Calculated properties

| Formula | Space group | Theory | Result |
|---|---|---|---|
| C16H9BCl4F2N2O | P-1 | r²SCAN+rVV10 | per-atom electron population of the occupied C(2p) states 2.7; C 2p-band center vs. VBM (occupied states) -5.38 eV; per-atom electron population of the occupied H(1s) states 0.7; H 1s-band center vs. VBM (occupied states) -6.13 eV; per-atom electron population of the occupied B(2p) states 1.1; B 2p-band center vs. VBM (occupied states) -7.28 eV |
| monoclinic Zn3GaAl | C2/m | DFT (r2SCAN) | per-atom electron population of the occupied Zn(3d) states 10; band center ε_3d − EF of occupied Zn states -7.77 eV; per-atom electron population of the occupied Ga(4s) states 1.4; band center ε_4s − EF of occupied Ga states -6.06 eV; per-atom electron population of the occupied Ga(4p) states 2.6; band center ε_4p − EF of occupied Ga states -3.86 eV |
| monoclinic FeNiSb4 | P2/m | DFT (r2SCAN) | per-atom electron population of the occupied Fe(3d) states 7.0; band center ε_3d − EF of occupied Fe states -1.95 eV; per-atom electron population of the occupied Ni(3d) states 8.9; band center ε_3d − EF of occupied Ni states -2.50 eV; per-atom electron population of the occupied Sb(5s) states 1.7; band center ε_5s − EF of occupied Sb states -9.47 eV |
| hexagonal BaRh2Sn | P6_3/mmc | DFT (r2SCAN) | per-atom electron population of the occupied Ba(5p) states 6.0; band center ε_5p − EF of occupied Ba states -13.44 eV; per-atom electron population of the occupied Rh(4d) states 8.6; band center ε_4d − EF of occupied Rh states -1.87 eV; per-atom electron population of the occupied Sn(5s) states 1.4; band center ε_5s − EF of occupied Sn states -7.88 eV |
| triclinic C35H24N2O14Rh2 | P-1 | r²SCAN+rVV10 | per-atom electron population of the occupied N(2p) states 3.2; N 2p-band center vs. VBM (occupied states) -5.67 eV; per-atom electron population of the occupied H(1s) states 0.7; H 1s-band center vs. VBM (occupied states) -6.74 eV; per-atom electron population of the occupied Rh(4d) states 7.6; Rh 4d-band center vs. VBM (occupied states) -1.82 eV |
| Co3FeO8 | Cc | r²SCAN+U | per-atom electron population of the occupied Co(3d) states 6.9; Co 3d-band center vs. VBM (occupied states) -3.63 eV; per-atom electron population of the occupied Fe(3d) states 5.6; Fe 3d-band center vs. VBM (occupied states) -6.00 eV; per-atom electron population of the occupied O(2p) states 4.8; O 2p-band center vs. VBM (occupied states) -3.32 eV |
| hexagonal TiMnSi | P-62m | DFT (r2SCAN) | per-atom electron population of the occupied Ti(3d) states 3.0; band center ε_3d − EF of occupied Ti states -1.89 eV; per-atom electron population of the occupied Mn(3d) states 5.7; band center ε_3d − EF of occupied Mn states -2.74 eV; per-atom electron population of the occupied Si(3p) states 3.3; band center ε_3p − EF of occupied Si states -3.48 eV |
| monoclinic Y4Ga2S | C2/m | DFT (r2SCAN) | per-atom electron population of the occupied Y(4d) states 2.0; band center ε_4d − EF of occupied Y states -2.02 eV; per-atom electron population of the occupied Ga(4s) states 1.2; band center ε_4s − EF of occupied Ga states -6.23 eV; per-atom electron population of the occupied Ga(4p) states 2.5; band center ε_4p − EF of occupied Ga states -1.67 eV |
| monoclinic Ti4Cr2Ga3C3 | C2/c | DFT (r2SCAN) | per-atom electron population of the occupied Ti(3d) states 2.8; band center ε_3d − EF of occupied Ti states -2.69 eV; per-atom electron population of the occupied Cr(3d) states 5.0; band center ε_3d − EF of occupied Cr states -2.58 eV; per-atom electron population of the occupied Ga(4s) states 1.2; band center ε_4s − EF of occupied Ga states -6.40 eV |
| orthorhombic Ba2GdInSe5 | Cmc2_1 | r²SCAN+rVV10 | per-atom electron population of the occupied Ba(5p) states 6.0; Ba 5p-band center vs. VBM (occupied states) -12.15 eV; per-atom electron population of the occupied Gd(5d) states 1.8; per-atom electron population of the occupied Gd(4f) states 7.1; Gd 4f-band center vs. VBM (occupied states) -4.37 eV; per-atom electron population of the occupied In(5s) states 1.0 |
| tetragonal Ba2MgZn4Si3 | P-4m2 | DFT (r2SCAN) | per-atom electron population of the occupied Ba(5p) states 6.0; band center ε_5p − EF of occupied Ba states -13.37 eV; per-atom electron population of the occupied Zn(3d) states 10; band center ε_3d − EF of occupied Zn states -7.51 eV; per-atom electron population of the occupied Si(3p) states 4.0; band center ε_3p − EF of occupied Si states -2.49 eV |
| tetragonal Rb2OsCl6 | I4/mmm | r²SCAN+rVV10 | per-atom electron population of the occupied Rb(4p) states 6.0; Rb 4p-band center vs. VBM (occupied states) -10.23 eV; per-atom electron population of the occupied Os(5d) states 6.0; Os 5d-band center vs. VBM (occupied states) -3.69 eV; per-atom electron population of the occupied Cl(3p) states 5.5; Cl 3p-band center vs. VBM (occupied states) -3.43 eV |
| rhombohedral PdGaO2 | R-3m | DFT (r2SCAN) | per-atom electron population of the occupied Pd(4d) states 8.9; band center ε_4d − EF of occupied Pd states -2.31 eV; per-atom electron population of the occupied Ga(4s) states 0.5; band center ε_4s − EF of occupied Ga states -7.70 eV; per-atom electron population of the occupied Ga(4p) states 0.7; band center ε_4p − EF of occupied Ga states -5.72 eV |
| tetragonal YBiO2F2 | P-4m2 | DFT (r2SCAN) | per-atom electron population of the occupied O(2p) states 5.0; O 2p-band center vs. VBM (occupied states) -2.33 eV; per-atom electron population of the occupied F(2p) states 5.6; F 2p-band center vs. VBM (occupied states) -5.75 eV |
| tetragonal La2Mn3FeGe4 | P-4m2 | DFT (r2SCAN) | per-atom electron population of the occupied Fe(3d) states 6.7; band center ε_3d − EF of occupied Fe states -2.44 eV; per-atom electron population of the occupied Ge(4s) states 1.4; band center ε_4s − EF of occupied Ge states -9.01 eV; per-atom electron population of the occupied Ge(4p) states 3.2; band center ε_4p − EF of occupied Ge states -2.93 eV |
| V2Rh3Ir3 | Pmmm | DFT (r2SCAN) | per-atom electron population of the occupied V(3d) states 3.8; band center ε_3d − EF of occupied V states -2.61 eV; per-atom electron population of the occupied Rh(4d) states 8.2; band center ε_4d − EF of occupied Rh states -3.36 eV; per-atom electron population of the occupied Ir(5d) states 7.9; band center ε_5d − EF of occupied Ir states -3.66 eV |
| NiSe4 | P21/c | r²SCAN+rVV10 | per-atom electron population of the occupied Ni(3d) states 8.6; band center ε_3d − EF of occupied Ni states -2.59 eV; per-atom electron population of the occupied Se(4p) states 4.2; band center ε_4p − EF of occupied Se states -3.44 eV |
| orthorhombic MnZn5 | Amm2 | DFT (r2SCAN) | per-atom electron population of the occupied Mn(3d) states 5.8; band center ε_3d − EF of occupied Mn states -3.07 eV; per-atom electron population of the occupied Zn(3d) states 10; band center ε_3d − EF of occupied Zn states -7.97 eV |
| rhombohedral La2Ag5Zn12 | R-3m | DFT (r2SCAN) | per-atom electron population of the occupied Zn(3d) states 10; band center ε_3d − EF of occupied Zn states -7.50 eV |
| Ta4WMo3 | Pmmm | DFT (r2SCAN) | per-atom electron population of the occupied Ta(5d) states 3.9; band center ε_5d − EF of occupied Ta states -2.05 eV; per-atom electron population of the occupied W(5d) states 5.0; band center ε_5d − EF of occupied W states -2.02 eV; per-atom electron population of the occupied Mo(4d) states 5.3; band center ε_4d − EF of occupied Mo states -1.96 eV |
| trigonal Pd3V2S8 | P-3m1 | r²SCAN+rVV10 | per-atom electron population of the occupied Pd(4d) states 8.9; Pd 4d-band center vs. VBM (occupied states) -2.63 eV; per-atom electron population of the occupied V(3d) states 3.8; V 3d-band center vs. VBM (occupied states) -2.56 eV; per-atom electron population of the occupied S(3p) states 4.4; S 3p-band center vs. VBM (occupied states) -2.86 eV |
| Sr2Ni5Sn4 | C2/m | DFT (r2SCAN) | per-atom electron population of the occupied Ni(3d) states 9.0; band center ε_3d − EF of occupied Ni states -1.74 eV; per-atom electron population of the occupied Sn(5s) states 1.6; band center ε_5s − EF of occupied Sn states -7.65 eV; per-atom electron population of the occupied Sn(5p) states 3.2; band center ε_5p − EF of occupied Sn states -2.79 eV |
| hexagonal BaCuSb | P6_3/mmc | r²SCAN+rVV10 | per-atom electron population of the occupied Sb(5p) states 4.7; band center ε_5p − EF of occupied Sb states -2.59 eV |
| tetragonal IrPd2Al3 | P4/mmm | DFT (r2SCAN) | per-atom electron population of the occupied Ir(5d) states 8.2; band center ε_5d − EF of occupied Ir states -3.85 eV; per-atom electron population of the occupied Pd(4d) states 9.4; band center ε_4d − EF of occupied Pd states -4.20 eV; per-atom electron population of the occupied Al(3p) states 2.2; band center ε_3p − EF of occupied Al states -4.77 eV |